With Meep, on r²SCAN, we obtain for HfTa3C2 (P-3m1, trigonal) a WGP extinction ratio at 365 nm of 33.0 dB and a wire-grid transmittance T at λ = 365 nm of 64 %. With DFT-r2SCAN, we obtain for LaPd5P2 (Immm, orthorhombic) a La 5d partial density of states at the Fermi level per eV per La atom of 0.43, a La 4f partial density of states at the Fermi level per eV per La atom of 0.083, a Pd 4d partial density of states at the Fermi level per eV per Pd atom of 0.35 and a P 3p partial density of states at the Fermi level per eV per P atom of 0.48. Calculations on CsTl2AlF6 (R-3m, rhombohedral) with DFT-r2SCAN yield a ΔE_hull of 12 meV per atom, a cohesive energy of 4.33 eV per atom, a ρ of 5.66 g/cm^3 and a formation enthalpy with spin-orbit coupling of -2.921 eV per atom. Calculations on Sr2Au7Sn (P-4m2, tetragonal) with DFT-r2SCAN yield an intensity reflection coefficient at 450 nm of 44 %, an intensity reflection coefficient at 550 nm of 60 %, an intensity reflection coefficient at 633 nm of 61 % and an intensity reflection coefficient at 650 nm of 61 %. Calculations on CaCoP4O12 (C2/c, monoclinic) with r²SCAN+U yield a stiffness coefficient c11 of 86.4 GPa, a stiffness coefficient c12 of 31.7 GPa, a stiffness coefficient c13 of 28.8 GPa, a stiffness coefficient c22 of 123 GPa, a stiffness coefficient c23 of 52.3 GPa and a stiffness coefficient c33 of 66.9 GPa. With DFT-r2SCAN, we obtain for ScIrPtGa (Pmmm, orthorhombic) an imaginary dielectric function ε2 (interband only) at 0.5 eV of 36, an imaginary dielectric function ε2 (interband only) at 0.75 eV of 19, an imaginary dielectric function ε2 (interband only) at 1 eV of 17, an imaginary dielectric function ε2 (interband only) at 1.25 eV of 20, an imaginary dielectric function ε2 (interband only) at 1.5 eV of 18 and an imaginary dielectric function ε2 (interband only) at 2 eV of 14. Calculations on BaAgBi (P63/mmc, hexagonal) with r²SCAN+rVV10 yield a compression modulus of 41 GPa. Calculations on antisite Ge on the S sublattice in germanium monosulfide (GeS) (P21/m, monoclinic) (at the chemical potential limit most favorable to the defect) with r²SCAN+rVV10 with HSE06 band edges (remark: further charges may be stable; The perfect crystal gains by a distortion that a defect or a carrier set off in another calculation, so it is probably unstable at 0 K, and these numbers are for the undistorted form) yield a defect formation energy at the valence band maximum (q = 0) of 1.37 eV, a defect formation energy at the valence band maximum (q = -1) of 1.53 eV and a defect formation energy at the valence band maximum (q = -2) of 1.78 eV. Calculations on Y2Ni4RhAs3 (P-4m2, tetragonal) with DFT-HSE06 yield a calculated energy band gap of 0.00 eV. With DFT-r2SCAN, we obtain for Be2ZnHgS4 (P-42m) (+1% biaxial strain in the (001) plane) a calculated energy band gap of 2.32 eV. Calculations on Y6ZnIn (I4/mmm, tetragonal) with DFT-r2SCAN yield a ρ × λ (worst axis) of 183 ×10⁻¹⁶ Ω m². Calculations on Cu2MnIn (Fm-3m) with BLYP yield a site-resolved spin magnetic moment of Mn of 3.68 Bohr magnetons. With DFT-r2SCAN, we obtain for PdGa8 (I4/mmm) a Pd 4d PDOS per atom integrated over occupied states of 9.3, a barycentre of the filled part of the Pd 4d band referenced to the Fermi energy of -3.50 eV, a Ga 4s PDOS per atom integrated over occupied states of 1.2, a barycentre of the filled part of the Ga 4s band referenced to the Fermi energy of -5.46 eV, a Ga 4p PDOS per atom integrated over occupied states of 1.8 and a barycentre of the filled part of the Ga 4p band referenced to the Fermi energy of -4.34 eV. Calculations on Y3Au2Zn (P4/mmm, tetragonal) with DFT-r2SCAN yield an imaginary dielectric function ε2 (interband only) at 3 eV of 7.8 and an imaginary dielectric function ε2 (interband only) at 5 eV of 6.2. Calculations on NiPtIrO6 (P-31c, trigonal) with DFT-r2SCAN yield a total magnetic moment per atom of 0.11 Bohr magnetons per atom. Calculations on hexagonal tantalum disilicide with DFT-r2SCAN yield an average Ta vibrational frequency ωav of 159 cm^-1 and an average Si vibrational frequency ωav of 312 cm^-1. Calculations on Zr2Cu2P3 (C2/m, monoclinic) with DFT-r2SCAN yield a Zr 4d partial density of states at the Fermi level per eV per Zr atom of 0.75, a Cu 3d partial density of states at the Fermi level per eV per Cu atom of 0.11 and a P 3p partial density of states at the Fermi level per eV per P atom of 0.15. Calculations on Zr6RuSe2 (P-62m, hexagonal) with DFT-r2SCAN yield a Bader volume averaged over Zr sites of 17.5 Å³, a Bader volume averaged over Ru sites of 25.2 Å³ and a Bader volume averaged over Se sites of 24.4 Å³. Calculations on electrons in BaLaAgS3 (Cmcm) with r²SCAN + SOC yield a S (300 K, doping 1e+18 cm⁻³) of -474 μV/K, a S (300 K, doping 1e+19 cm⁻³) of -280 μV/K, a S (300 K, doping 1e+20 cm⁻³) of -111 μV/K and a S (300 K, doping 1e+21 cm⁻³) of -28 μV/K. Calculations on n-type carriers in bismuth metaphosphate (BiP3O9) (C2221, orthorhombic) with r²SCAN + SOC yield a S (900 K, doping 1e+18 cm⁻³) of -779 μV/K, a S (900 K, doping 1e+19 cm⁻³) of -580 μV/K, a S (900 K, doping 1e+20 cm⁻³) of -382 μV/K and a S (900 K, doping 1e+21 cm⁻³) of -183 μV/K. Calculations on a Te monovacancy adjacent to P on the Te site in zinc-blende ZnTe with DFT-r2SCAN (remark: P_Te–v_Te can rearrange into a lower defect) yield a metastable (0/+1) CTL above the VBM of 1.47 eV. Calculations on CaZn2Sb2 (P-3m1, trigonal) with r²SCAN + SOC (remark: The undoped crystal's own electrons and holes change the coefficient by 10 μV/K or more up to 10¹⁹ per cm³ at 300 K, up to 10¹⁹ at 600 K and up to 10²⁰ at 900 K, and the second set's often at heavier doping and lower temperature too. Those values, of which some even have their sign reversed, hang on the overlap, and on giving electrons and holes the same relaxation time. r2SCAN can close a real gap. HSE06 gives these bands a gap of 0.27 eV) yield a thermoelectric power of the undoped crystal parallel to the a axis at 300 K of -110 μV/K, a thermoelectric power of the undoped crystal parallel to the a axis at 600 K of -121 μV/K, a thermoelectric power of the undoped crystal parallel to the a axis at 900 K of -124 μV/K, an undoped c-axis Seebeck coefficient at 300 K of 188 μV/K, an undoped c-axis Seebeck coefficient at 600 K of 176 μV/K and an undoped c-axis Seebeck coefficient at 900 K of 145 μV/K. Calculations on Co5Ni4Pt4 (I4/m, tetragonal) with r²SCAN + SOC yield a MAE per unit volume of 2.17 MJ/m³, a magnetic anisotropy energy (MAE) of 0.24 meV per magnetic atom, an anisotropy field of 5.3 T, a magnetic hardness parameter of 1.59, a theoretical (BH)_max of 215 kJ/m³ and a spin magnetisation of 1.04 T. Calculations on MoO3 (Cmcm) with r²SCAN + SOC (remark: The undoped crystal's own electrons and holes change the coefficient by 10 μV/K or more up to 10¹⁸ per cm³ at 300 K, up to 10²⁰ at 600 K and up to 10²⁰ at 900 K, and the second set's often at heavier doping and lower temperature too. Those values, of which some even have their sign reversed, hang on the gap, and on giving electrons and holes the same relaxation time. r2SCAN usually makes a gap too narrow. HSE06 gives these bands a gap of 1.10 eV) yield an undoped thermopower S at 300 K with relaxation time inversely proportional to the DOS of -607 μV/K, an undoped thermopower S at 600 K with relaxation time inversely proportional to the DOS of -320 μV/K and an undoped thermopower S at 900 K with relaxation time inversely proportional to the DOS of -230 μV/K. With DFT-r2SCAN, we obtain for Sr3Ga3Ge2NbO14 (P321, trigonal) (calculated at 300 K) a lattice contribution to the thermal conductivity parallel to a of 1.6 W m⁻¹ K⁻¹, a lattice thermal conductivity along [010] of 1.6 W m⁻¹ K⁻¹ and a c-axis lattice thermal conductivity of 2.3 W m⁻¹ K⁻¹. With r²SCAN+rVV10, we obtain for ZnPtO3 (R-3, rhombohedral) a ρ of 9.55 g/cm^3, a formation energy with respect to competing phases of 37 meV per atom and a cohesive energy of 4.32 eV per atom. Calculations on FrCl4 (P1, triclinic) with r²SCAN+rVV10 yield a Bader volume averaged over Fr sites of 42.2 Å³ and a Bader volume averaged over Cl sites of 30.2 Å³. Calculations on the (001) surface plane of yttrium metaborate (YB3O6) (P-1, triclinic) with r²SCAN+rVV10 yield a surface ionization potential (IP) of 7.66 eV. Calculations on Ba2Rh3IrGe4 (P-4m2, tetragonal) with DFT-r2SCAN yield an E_form of -0.80 eV per atom. With DFT-r2SCAN, we obtain for Ni6B2P (Immm, orthorhombic) a bare conduction-electron plasma energy Ep of 3.57 eV, a lowest principal unscreened plasma frequency of 3.19 eV, a lowest plasmon energy ħω_pl of 21.78 eV, a plasmonic quality factor −ε1/ε2 at 633 nm of 0.16, a solar energy absorption of an opaque layer of 39 % and a visible light transmittance of a 10 nm film of 27 %. With DFT-r2SCAN, we obtain for Pd3Cu3Sn2 (Pmmm, orthorhombic) (cell parameters taken from Ni3Cu3Sn2) a Debye temperature ΘD from the average sound velocity of 342.2 K. With r²SCAN + SOC, we obtain for n-type carriers in half-Heusler NbIrGe (remark: The undoped crystal's own electrons and holes change the coefficient by 10 μV/K or more up to 10¹⁸ per cm³ at 900 K, and the second set's often at heavier doping and lower temperature too. Those values hang on the gap, and on giving electrons and holes the same relaxation time. HSE06 gives these bands a gap of 1.27 eV) a S (300 K, doping 1e+18 cm⁻³) of -426 μV/K, a S (300 K, doping 1e+19 cm⁻³) of -234 μV/K, a S (300 K, doping 1e+20 cm⁻³) of -83 μV/K and a S (300 K, doping 1e+21 cm⁻³) of -26 μV/K.